First-principles data

compound; space group; method; result
Cu₂Ge; #225; PET-OMat-S (machine-learned potential); cell volume (Z = 4) 183.3 Å³
In3ScAl2N6; P31m; PET-MAD-S 1.6 (machine-learned potential); "cell volume 162.2 Å³; number of formula units Z 1"
Al₉WNbHf; #42; HSE06; "unit-cell volume 757.2 Å³; number of formula units Z 4"
Al₂In₃As₃Sb₂; #44; r2SCAN+D3(BJ)-ATM; "conventional cell volume 566.3 Å³; number of formula units Z 2"
PtBa₂O₄; #55; vdW-DF-cx; cell volume (14 atoms) 223.2 Å³
Ga₅AlN₅As; #187; r2SCAN+D3(BJ); unit-cell volume (12 atoms) 168.7 Å³
gamma-Si3N4; Fd-3m; OFR2; cell volume V (Z = 8) 467.8 Å³
C18H10Cl2O2S2; P-1; PET-MAD-S 1.6+D3(BJ) (machine-learned potential); "unit cell volume (34 atoms) 379.1 Å³; volume per atom 11.15 Å³"
Al₂Ga₃Hf₃; #47; HSEsol; "unit cell volume 139.1 Å³; number of formula units Z 1"
SnFe₅; #164; PBEsol; "unit cell volume (6 atoms) 74.44 Å³; volume per atom 12.41 Å³"
Ti2ZnGa; Fm-3m; r2SCAN; unit cell volume (16 atoms) 246.4 Å³
LuLaCN₂O₂; #156; PBEsol; "unit cell volume 102.4 Å³; number of atoms in the cell 7"
Ru₃VZr₂Si₃; #38; PBE; "volume of the unit cell 274.4 Å³; number of atoms in the cell 18"
Pt3Ge2; P-3m1; GAM; "cell volume 88.54 Å³; number of atoms in the cell 5; volume per atom 17.71 Å³"
InK₂Cl₅; #5; r2SCAN; conventional cell volume (Z = 2) 557.5 Å³
GaZnSr₆; #65; BEEF-vdW; unit-cell volume (16 atoms) 678.7 Å³
Sn5Si3; P-43m; LDA; "cell volume V 220.1 Å³; number of atoms in the cell 8; volume per atom 27.52 Å³"
AuZnSr₄; #123; PBEsol; unit cell volume (6 atoms) 220.3 Å³
Zn₂Pb₃Te₅; #119; PET-OMat-S (machine-learned potential); "volume of the conventional unit cell 800.9 Å³; number of formula units Z 2"
klockmannite CuSe; #194; PET-OMat-S (machine-learned potential); "cell volume V (Z = 6) 244.8 Å³; volume per atom 20.40 Å³"
alpha-cristobalite SiO2; P43212; PBE+D3; "unit cell volume 159.4 Å³; number of atoms in the cell 12; volume per atom 13.28 Å³"
AlMnV₆; #200; r2SCAN; "unit cell volume 106.5 Å³; number of atoms in the cell 8"
Ga₇N₂P₄As; #160; MACE-MPA-0 (machine-learned potential); "volume of the unit cell (hexagonal axes) 781.8 Å³; number of formula units Z 3"
TaV2Fe9; P4/mmm; PBE; volume of the unit cell (12 atoms) 144.8 Å³